[LDA] NiBa3Sb2O9 (P63mc): calculated bandgap energy = 0.18 eV
[HSE] C12H13N3O3 (P-1): calculated bandgap energy = 2.30 eV
[HSE12s] Au2InSn (P4/mmm): calculated bandgap energy = 0.00 eV
[HSE] Sn2PdRuTa2 (I-42d): calculated bandgap energy = 1.14 eV
[r²SCAN] Cu2Pu (Imma): calculated bandgap energy = 0.00 eV
[HSE] Mg2SeS (R-3m): calculated bandgap energy = 2.91 eV
[r²SCAN] KGeVS3 (P21/m): calculated bandgap energy = 0.21 eV
[HSE] cubic perovskite HgCsF3 (Pm-3m): calculated bandgap energy = 2.43 eV
[r²SCAN] A15 PtNb3 (Pm-3n): calculated bandgap energy = 0.00 eV; vs expt.: band gap = 0 eV (A15, a metal, no gap)
[HSE] Sn4Ni5Cu3Zr4 (P-43m), using the Zr4Ni5Ag3Sn4 cell parameters: calculated bandgap energy = 0.00 eV
[HSE] vanadium(IV) chloride (VCl4) (P-1): calculated bandgap energy = 2.06 eV
[TPSSh] PtZrS4 (P2/m), -1% [001] uniaxial strain: calculated bandgap energy = 1.26 eV
[r²SCAN] In4Pd25Mo3 (P4mm): calculated bandgap energy = 0.00 eV
[r²SCAN] Ag2BaF8 (I-4): calculated bandgap energy = 2.31 eV
[r²SCAN] Sc2Ir5ZnSi2 (P4/mbm): calculated bandgap energy = 0.00 eV
[r2SCANh] ErVO4 (I41/amd) (remark: 4f levels left out): calculated bandgap energy = 4.25 eV